Computed values

cubic ordered Mg0.25Zn0.75O (Pm-3m) by DFT (r2SCAN) → incompressibility 186 GPa
hexagonal Hf4N3S (P63/mmc) by DFT (r2SCAN) → ρ × λ (worst axis) 22.2 ×10⁻¹⁶ Ω m²
KZnPuS3 (Cmcm) by r2SCAN+rVV10 → hull distance 33 meV atom⁻¹, crystal binding energy relative to isolated atoms 4.20 eV atom⁻¹, crystallographic density Dx 4.93 g/cm3, formation energy per atom including spin-orbit coupling -1.591 eV atom⁻¹
monoclinic RaSc2F8 (C2) by r2SCAN + SOC → valence-band spin splitting Δv 28 meV, spin-splitting parameter α of the valence band 0.10 eV Å, energy separation of the spin-split conduction bands 10 meV